Simulation summary

formula; symmetry; method; E_above_hull [meV atom⁻¹]; crystal binding energy relative to isolated atoms [eV atom⁻¹]; density of states at the Fermi level [per eV per atom]; unenhanced Sommerfeld coefficient γ [mJ/(mol K²)]; mass density [g/cc]; SOC-corrected formation energy [eV atom⁻¹]
BaPt3As (barium platinum arsenide); #63; r2SCAN; 65; 5.11; 0.49; 5.75; 12.99; -0.679